Simulation summary

r2SCAN+rVV10 run on Cd3ZnO4 (R-3m), (01-18) surface finished: surface semilocal ionisation energy = 5.02 eV, surface semilocal electron affinity = 4.74 eV
r2SCAN+rVV10 run on Li2VF6 (lithium vanadium fluoride) (P42/mnm), (110) surface finished: surface semilocal ionisation energy = 7.21 eV, surface semilocal electron affinity = 6.34 eV
r2SCAN+rVV10 run on CaSnF6 (calcium tin fluoride) (R-3), (01-12) surface, against: Si finished: surface semilocal ionisation energy = 10.59 eV, surface semilocal electron affinity = 4.01 eV